Calculated properties

| crystal | space group | functional | electronic dielectric constant | lowest Γ-point optical vibrational wavenumber [cm-1] | maximum phonon frequency ω_max at Γ (with NAC) [cm-1] |
|---|---|---|---|---|---|
| LiVIrIn | F-43m | r2SCAN | 33.38 | 167 | 414 |